Calculated properties

At the r2SCAN level, tetragonal barium platinum gallium silicide (Ba$_{2}$Pt$_{4}$Ga$_{3}$Si) (P-4m2) shows an interband contribution to ε$_{2}$ at 0.5 eV of 70, an interband contribution to ε$_{2}$ at 0.75 eV of 36, an interband contribution to ε$_{2}$ at 1 eV of 41, an interband contribution to ε$_{2}$ at 1.25 eV of 30, an interband contribution to ε$_{2}$ at 1.5 eV of 21 and an interband contribution to ε$_{2}$ at 2 eV of 14.
At the PBEsol level, monoclinic titanium bismuth selenide (Ti$_{2}$Bi$_{5}$Se$_{12}$) (C2/m) shows a lowest zone-centre optic mode frequency (negative when imaginary) of 21.33 cm⁻¹.
According to r2SCAN, wurtzite BP has a 1D u$_{rms}$(B) at 0 K of 0.051 Å and a 1D u$_{rms}$(P) at 0 K of 0.039 Å.
According to r2SCAN+rVV10 with HSE06 band edges, Mo0.5W0.5Se2 on HfSe2 has a conduction-band offset (top layer minus the bottom layer) of 1.04 eV.